With r2SCAN+rVV10+SOC, we obtain for Cd5Mg2S7 in R3m a ΔHf of -1.08 eV/atom.
Calculations on Heusler SnRu2Ti in Fm-3m with r²SCAN yield a softest optical mode frequency at q = 0 (negative if unstable) of 213.0 cm⁻¹.
Calculations on IrB3 in P-6m2 with r²SCAN (remark: metallic, and in good metals electrons carry most of the heat) yield an electronic contribution to the thermal conductivity at 300 K (Wiedemann–Franz law) of 44 W/m·K, a Pugh's ratio B/G of 2.28, a longitudinal wave velocity of 6.62 km s⁻¹, a shear sound velocity of 3.48 km s⁻¹, an average sound velocity of 3.89 km s⁻¹, a ΘD of 568 K and a glass limit of κ_lat of 1.8 W/m·K.
Calculations on the (1 0 0) face of Pd5MgSc4 in P4/mmm (terminated by 5 Pd over Sc4Mg) with r²SCAN yield a workfunction of 4.49 eV.
Calculations on substitutional Te on the Nb site (Te(Nb)) in cubic pyrochlore Nb2Ca2O7 (1 in 8) with r2SCAN+rVV10 yield a net μ_spin per cell of 1 μB and a maximum local spin moment of 0.158 μB.
Calculations on Sr2Pd6Sn in C2/m with r²SCAN yield a C46 of -5.7 GPa.
Calculations on Al on Zn's site in ZnMo2O7 in P21 with r2SCAN with HSE06 band edges (remark: further charges may be stable) yield a number of unpaired electrons in the +1 charge state of 0.00 and a number of unpaired electrons in the 0 charge state of 1.
With r²SCAN, we obtain for WAl2Sr3O9 in P-3m1 a calculated smallest direct gap of 2.56 eV and a calculated energy gap including spin-orbit interaction of 2.37 eV.
With r2SCAN+rVV10, we obtain for InCuI4 in I-4 a mass density of 5.06 g cm⁻³, a decomposition energy (negative if stable) of -3 meV per atom and a crystal binding energy relative to isolated atoms of 2.55 eV/atom.
With r²SCAN, we obtain for Ca2ZnAl3 in Cm an average QTAIM charge of Ca of 1.32 e, an average QTAIM charge of Zn of -1.21 e and an average QTAIM charge of Al of -0.48 e.
With r²SCAN, we obtain for TaHfCa2As4 in P2/m an imaginary part of the dielectric constant due to interband transitions at 3 eV of 8.0 and an imaginary part of the dielectric constant due to interband transitions at 5 eV of 11.
Calculations on Al6RhFe5 in Cmmm with r²SCAN yield a bare plasma frequency ωpl of 2.66 eV, an rms Fermi velocity ⟨v_F²⟩^(1/2) of 3.33 ×10⁵ m/s, a λ × ρ0 of 27.5 ×10⁻¹⁶ Ω m², a minimum plasma frequency of 2.30 eV, an ωp,max of 2.91 eV and a resistivity × MFP along the best axis of 22.7 ×10⁻¹⁶ Ω m².
Calculations on vacancy-mediated Au self-diffusion in yuanjiangite (SnAu) (path: the easiest) with r2SCAN on a learned potential's paths yield a migration energy barrier of 0.56 eV.
With r2SCAN + spin-orbit coupling, we obtain for holes in LaTe2 in Pma2 (remark: The undoped crystal's own electrons and holes change the coefficient by 10 μV/K or more up to 10²⁰ per cm³ at 300 K, up to 10²⁰ at 600 K and up to 10²⁰ at 900 K, and the second set's often at heavier doping and lower temperature too. Those values hang on the overlap, and on giving electrons and holes the same relaxation time. r2SCAN can close a real gap. HSE06 gives these bands no gap) a Seebeck coefficient (1e+18 cm⁻³ doping, 300 K) of 76 μV/K, a Seebeck coefficient (1e+19 cm⁻³ doping, 300 K) of 79 μV/K, a Seebeck coefficient (1e+20 cm⁻³ doping, 300 K) of 81 μV/K and a Seebeck coefficient (1e+21 cm⁻³ doping, 300 K) of 12 μV/K.
With PET-MAD-S 1.6 (machine-learned potential), we obtain for a neutral Ag monovacancy (V(Ag)) in AgAu5Sb in P4/mmm (28-atom cell, from the pure elements) a ΔEf of 0.57 eV.
Calculations on the (11-26) face of TiMgN2 in R-3m (terminated by N over MgTi) with r²SCAN yield a mean tensile surface stress (τ11 + τ22)/2 of -0.1 N/m.